r²SCAN+rVV10 predicts that La6P2SBr3 (C2/m) has an energy above hull of 4 meV/atom, a cohesive energy of 5.24 eV/atom, a states at Fermi level of 0.47 per eV per atom, an unenhanced Sommerfeld coefficient of 13.2 mJ/(mol K²) and a density of 5.77 g/cm³.
r²SCAN gives GaB<sub>2</sub>NP<sub>2</sub> (P3m1, #156) a lowest optical phonon at the zone centre (negative if imaginary) of 143.9 cm⁻¹, a mean linear thermal expansion coefficient at 300 K of 3.365 10⁻⁶/K, a thermal expansion coefficient across the c axis at 300 K of 3.496 10⁻⁶/K, a thermal expansion coefficient along the c axis at 300 K of 3.103 10⁻⁶/K, a mean Grüneisen parameter at 300 K of 0.776 and a heat capacity at constant pressure at 300 K of 94.32 J/(mol K).
r²SCAN gives Zr2TiNi2 (P4/mbm) an energy above hull of 78 meV/atom, a cohesive energy of 5.37 eV/atom, a states at Fermi level of 1.02 per eV per atom, an unenhanced Sommerfeld coefficient of 12.05 mJ/(mol K²) and a density of 6.91 g/cm³.
r²SCAN+rVV10 gives Mg2SiSe4 (I-42m) a vibrational entropy (50 K) of 33.6 J/(mol K), a vibrational entropy (100 K) of 85.4 J/(mol K), a vibrational entropy (200 K) of 169.4 J/(mol K), a vibrational entropy (298 K) of 229.6 J/(mol K), a vibrational entropy (600 K) of 344.4 J/(mol K) and a vibrational entropy (1000 K) of 432.6 J/(mol K).
r²SCAN gives LaAgGa (Pmma, #51) an energy above hull of 50 meV/atom, a cohesive energy of 3.73 eV/atom, a states at Fermi level of 0.64 per eV per atom, an unenhanced Sommerfeld coefficient of 4.53 mJ/(mol K²) and a density of 7.08 g/cm³.
PET-MAD, anharmonic (SCPH), at 300 K, on a structure that the potential relaxed and DFT didn't predicts that SrSc2F8 (I-42m) (temperature: 300) has a volume at 300 K by SCPH in a learned potential of 14.34 Å³ per atom and a vibrational entropy at 300 K by SCPH in a learned potential of 279 J/(mol K).
r²SCAN gives CrCoIr6 (P-6m2) an energy above hull of 57 meV/atom, a cohesive energy of 6.45 eV/atom, a states at Fermi level of 0.75 per eV per atom, an unenhanced Sommerfeld coefficient of 14.16 mJ/(mol K²), a density of 19.22 g/cm³ and a formation energy with spin-orbit coupling of -0.082 eV/atom.
r²SCAN gives 3R-CaSi2 (R-3m) an isochoric heat capacity (50 K) of 9.6 J/(mol K), an isochoric heat capacity (100 K) of 32.4 J/(mol K), an isochoric heat capacity (200 K) of 56.7 J/(mol K), an isochoric heat capacity (298 K) of 65.4 J/(mol K), an isochoric heat capacity (600 K) of 72.3 J/(mol K) and an isochoric heat capacity (1000 K) of 73.8 J/(mol K).
r²SCAN gives Ca<sub>6</sub>Pd<sub>3</sub>Au (P2<sub>1</sub>/m, #11) an energy above hull of 78 meV/atom, a cohesive energy of 3.40 eV/atom, a states at Fermi level of 0.53 per eV per atom, an unenhanced Sommerfeld coefficient of 12.4 mJ/(mol K²), a density of 4.57 g/cm³ and a formation energy with spin-orbit coupling of -0.574 eV/atom.
PBEsol+DMFT gives YTi2InC (P4/mmm) an electronic heat capacity coefficient γ of 13.500 mJ/(mol K²).
PBEsol+DMFT predicts that infinite-layer SrCuO<sub>2</sub> (P4/mmm, #123) (+3.6% uniaxial deformation along [110]) has an electronic heat capacity coefficient γ of 2.452 mJ/(mol K²).
PBEsol+DMFT gives Pd<sub>3</sub>NiAu<sub>2</sub> (P4/mmm, #123) (constrained to the Pd<sub>3</sub>NiCu<sub>2</sub> lattice) an electronic heat capacity coefficient γ of 26.874 mJ/(mol K²).